Formula	Space group	Functional	Result
PrVO3	P2_1/c, No. 14	r2SCAN+U	elastic tensor component C44 95.3 GPa; elastic tensor component C55 81.3 GPa; elastic tensor component C66 98.3 GPa; elastic tensor component C15 -8.1 GPa; elastic tensor component C25 -2.6 GPa; elastic tensor component C35 8.4 GPa
CoRhAl	F-43m, No. 216	PBEsol+DMFT	largest persistent d-electron local moment in the paramagnet 1.650 Bohr magnetons; highest instantaneous on-site magnetic moment of the d electrons 1.911 Bohr magnetons; quasiparticle mass renormalization 5.944
KCuPaTe3	Cmcm, No. 63	r2SCAN+rVV10	ΔE_f -0.97 eV atom⁻¹
C4H4CoN2O6V2	C2/c, No. 15	r2SCAN+rVV10	Co-projected ⟨ω_ph⟩ 208 1/cm; V-projected ⟨ω_ph⟩ 394 1/cm; C-projected ⟨ω_ph⟩ 858 1/cm; O-projected ⟨ω_ph⟩ 443 1/cm; N-projected ⟨ω_ph⟩ 723 1/cm; H-projected ⟨ω_ph⟩ 1673 1/cm